First-principles data

At the DFT (r2SCAN) level, monoclinic ZnPdF$_5$ (C2/c, monoclinic) shows a minimum zinc–fluorine bond distance d$_{min}$ of 1.94 angstrom and a minimum palladium–fluorine bond distance d$_{min}$ of 1.95 angstrom.

At the r2SCAN+rVV10 level, rhombohedral CsK$_2$Au$_3$Bi$_2$ (R$\bar{3}$m, rhombohedral) shows a minimum gold–bismuth bond distance d$_{min}$ of 2.76 angstrom, a nearest-neighbour K–K distance of 3.40 angstrom and a minimum cesium–bismuth bond distance d$_{min}$ of 3.99 angstrom.